First-principles data

- SrCaYBiO$_{6}$ (space group P222, #16): r²SCAN mean Bader basin volume (Sr) 17.2 Å³, mean Bader basin volume (Ca) 12.9 Å³, mean Bader basin volume (Y) 12.0 Å³, mean Bader basin volume (Bi) 12.1 Å³, mean Bader basin volume (O) 15.2 Å³
- rocksalt americium mononitride: r²SCAN mean Bader basin volume (Am) 18.0 Å³, mean Bader basin volume (N) 13.3 Å³
- Zr$_{8}$C$_{3}$As$_{2}$N$_{3}$ (space group P-3m1, #164): r²SCAN mean Bader basin volume (Zr) 12.3 Å³, mean Bader basin volume (C) 14.9 Å³, mean Bader basin volume (As) 23.0 Å³, mean Bader basin volume (N) 13.2 Å³
- Zn$_{2}$(O$_{2}$)F$_{4}$ (space group C2/m, #12): r2SCAN+rVV10 mean Bader basin volume (Zn) 9.0 Å³, mean Bader basin volume (O) 14.9 Å³, mean Bader basin volume (F) 13.5 Å³
- K$_{3}$Cu$_{3}$Nb$_{2}$Se$_{8}$ (space group C2/c, #15): r2SCAN+rVV10 mean Bader basin volume (K) 22.5 Å³, mean Bader basin volume (Cu) 14.8 Å³, mean Bader basin volume (Nb) 15.0 Å³, mean Bader basin volume (Se) 35.8 Å³
- SrMgAg$_{4}$In$_{2}$ (space group R-3m, #166): r²SCAN mean Bader basin volume (Sr) 20.5 Å³, mean Bader basin volume (Mg) 6.2 Å³, mean Bader basin volume (Ag) 25.6 Å³, mean Bader basin volume (In) 24.6 Å³
- CuAu$_{2}$Zn$_{6}$ (space group Immm, #71): r²SCAN mean Bader basin volume (Cu) 14.7 Å³, mean Bader basin volume (Au) 21.8 Å³, mean Bader basin volume (Zn) 13.9 Å³
- C$_{19}$H$_{13}$ClN$_{2}$ (space group P-1, #2): r2SCAN+rVV10 mean Bader basin volume (C) 10.1 Å³, mean Bader basin volume (H) 6.6 Å³, mean Bader basin volume (N) 16.6 Å³, mean Bader basin volume (Cl) 31.4 Å³
- Zr2TiTe4 (space group C2/m): r2SCAN+rVV10 mean Bader basin volume (Zr) 15.9 Å³, mean Bader basin volume (Ti) 12.3 Å³, mean Bader basin volume (Te) 35.1 Å³
- Ta$_{2}$V$_{4}$Ge$_{3}$N$_{3}$ (space group C2/c, #15): r²SCAN mean Bader basin volume (Ta) 12.9 Å³, mean Bader basin volume (V) 9.3 Å³, mean Bader basin volume (Ge) 18.6 Å³, mean Bader basin volume (N) 10.2 Å³
- ScRh$_{6}$SiP$_{3}$ (space group P-6, #174): r²SCAN mean Bader basin volume (Sc) 10.6 Å³, mean Bader basin volume (Rh) 15.4 Å³, mean Bader basin volume (Si) 9.7 Å³, mean Bader basin volume (P) 13.9 Å³
- TiCoNiSi (space group F-43m): r²SCAN mean Bader basin volume (Ti) 8.9 Å³, mean Bader basin volume (Co) 12.5 Å³, mean Bader basin volume (Ni) 12.3 Å³, mean Bader basin volume (Si) 13.6 Å³